RbPN₂ in C2/c
functional: r2SCAN meta-GGA
splitting of the top two valence bands: 1.34 eV

NaAgCdCl₄ in Imma
functional: r²SCAN+rVV10
splitting of the top two valence bands: 0.00 eV

LiCuF6 in C2/c
functional: r2SCAN meta-GGA
splitting of the top two valence bands: 0.00 eV

double perovskite Sr₂CaTeO₆
functional: r2SCAN meta-GGA
splitting of the top two valence bands: 0.00 eV

CaPdP₂O₇ in Imma
functional: r2SCAN meta-GGA
splitting of the top two valence bands: 1.13 eV

kasolite (PbUSiO₆·H₂O)
functional: r2SCAN meta-GGA
splitting of the top two valence bands: 0.00 eV

BaMgCdCl6 in P-31c
functional: r²SCAN+rVV10
splitting of the top two valence bands: 0.00 eV

Rb₅CuO₂Te in P4/mmm
functional: r²SCAN+rVV10
splitting of the top two valence bands: 0.00 eV